At the HSE12s level, 4H-Ge [P63/mmc] shows a cell volume V of 183.1 Å³ and a number of atoms in the cell of 8.
According to r2SCAN, Pb2 S1 Te3 Zn2 [R3m] has a cell volume V (hexagonal axes, 24 atoms) of 806.7 Å³ and a volume per atom of 33.61 Å³.
At the r2SCAN level, Al2 Cu2 La3 [Immm] shows a cell volume V of 349.0 Å³ and a number of atoms in the cell of 14.
At the r2SCAN level, Si3 Yb5 [P6_3/mcm] shows a cell volume V (16 atoms) of 403.5 Å³ and a volume per atom of 25.22 Å³.
According to SevenNet-0 (machine-learned potential), Fe1 Ru1 Sn1 Zr1 [F-43m] has a cell volume V of 261.0 Å³ and a number of formula units Z of 4.
According to PET-OMat-S (machine-learned potential), F6 Fe1 K1 [R-3] has a cell volume V (hexagonal axes, 24 atoms) of 365.5 Å³ and a volume per atom of 15.23 Å³.
According to PBEsol, Ag1 In1 Sc2 [Fm-3m] has a cell volume V (Z = 4) of 329.1 Å³ and a volume per atom of 20.57 Å³.
At the PBEsol level, Ba2 In1 Se5 Y1 [Cmc2_1] shows a cell volume V (36 atoms) of 1039 Å³.